cubic ZrNiCuZn in F-43m, fixed TiNiCuZn cell
functional: HISS
remark: doubtful: the cells may be in different spin or electronic states, so their differences needn't come from the stated change
electronic DOS in a window of about ±0.2 eV centered on the Fermi energy: 0.531 states/eV per atom

monoclinic InAl in C2/m
functional: WC
electronic DOS in a window of about ±0.2 eV centered on the Fermi energy: 0.426 states/eV per atom
⟨v_F⟩: 13.87 10⁵ m/s
direction-averaged Drude plasma frequency: 11.50 eV
direction-averaged ρλ: 5.966 10⁻¹⁶ Ω m²

orthorhombic AgInSbSe4 in Imma
functional: r²SCAN+rVV10
square root of the a-axis mean-square displacement of Sb at 298 K: 0.127 Å
rms vibrational amplitude of Sb in the b direction at 298 K: 0.143 Å
rms thermal displacement of Sb atoms parallel to c at 298 K: 0.131 Å
square root of the a-axis mean-square displacement of Se at 298 K: 0.142 Å
rms vibrational amplitude of Se in the b direction at 298 K: 0.131 Å
rms thermal displacement of Se atoms parallel to c at 298 K: 0.134 Å

cubic Tl2SI6 in Fm-3m
functional: r²SCAN+rVV10
atomic volume: 36.5 Å³ per atom

hexagonal Ti6PtGe2 in P-62m, (10-10)-oriented surface, film thickness 18.6 Å
functional: DFT-r2SCAN
⟨d_NN⟩: 2.616 Å
film thickness measured between the outermost atomic centers: 17.15 Å
minimum nearest-neighbour distance: 2.498 Å

ZnBeO2 in Pna21
functional: r²SCAN+rVV10
vertical energy gap from the conduction band edge to the next band up: 3.65 eV
minimum splitting between the top two valence bands near the VBM: 0.00 eV
effective hole mass m_h* along the direction of smallest mass: 1.42 mₑ
hole effective mass in the heaviest direction: 3.76 mₑ
splitting between the spin-up and spin-down valence band maxima: 0.00 eV
splitting between the top two valence bands at the VBM: 0.05 eV

orthorhombic Li2MgBr4 in Cmmm, holes
functional: HSE06 + spin-orbit coupling
thermoelectric power (TEP) at 300 K with doping of 1e+18 per cubic centimetre: 649 uV/K
thermoelectric power (TEP) at 300 K with doping of 1e+19 per cubic centimetre: 451 uV/K
thermoelectric power (TEP) at 300 K with doping of 1e+20 per cubic centimetre: 259 uV/K
thermoelectric power (TEP) at 300 K with doping of 1e+21 per cubic centimetre: 98 uV/K

Ge7S2SeTe4 in Cm, neutral S vacancy (site 1 of 2), 42-atom cell, from the pure elements
functional: MACE-MPA-0 (machine-learned potential)
formation enthalpy: 1.45 eV

LaScO2Te in I4mm
functional: DFT-PBEsol
heat of formation: -2.87 eV per atom

tetragonal La2InGa in P4/mmm, Cu(Ga) center, on 1 of 8 sublattice sites
functional: DFT-PBEsol
ΔE_sub: 1.09 eV

monoclinic Cs2MnI4 in P21/m
functional: r²SCAN+U+rVV10
hole mass along the b-axis: 0.55 mₑ
hole mass 9° off the a-axis: 8.5 mₑ
hole effective mass at 9° from the normal to the ab plane: 18 mₑ

triclinic BiMnVO5 in P-1, Va(Mn)[0] center, Mn-rich regime
functional: r²SCAN+U
formation enthalpy: 4.51 eV

cubic ZrN(100)/C15 YNi2(100) junction
functional: r²SCAN+rVV10
ideal work of separation: 2.46 J/m^2
shortest interatomic distance across the interface: 1.89 Å
interfacial contact potential: -1.87 eV

tetragonal Sc4Ge2Sb in I-42d
functional: DFT-r2SCAN
heat of formation: -0.94 eV per atom

rhombohedral Ag3Sc3ZrTe8 in R-3m
functional: r²SCAN+rVV10 shifted to the HSE06 gap
zero-frequency electronic refractive index: 3.49
clamped-ion dielectric permittivity ε(∞): 12.2
real part of the complex refractive index at 589 nm: 3.92
long-wavelength refractive-index anisotropy: 0.360
birefringence Δn at 589 nm: 0.140
threshold energy for direct absorption of 1 per micrometer: 0.98 eV

Zr2As in Pnma
functional: DFT-r2SCAN
unscreened intraband plasma energy: 2.62 eV
lowest unscreened intraband plasma energy over electric-field directions: 2.28 eV
lowest plasmon energy: 18.30 eV
α_s (opaque sample): 46 %
T_vis of a 10 nm film: 27 %
hyperbolic window width: 0.00 eV